{"formula": "MoGeBi", "sg": "Cccm", "xc": "r2SCAN+rVV10", "enthalpy of formation [eV/atom]": 0.0}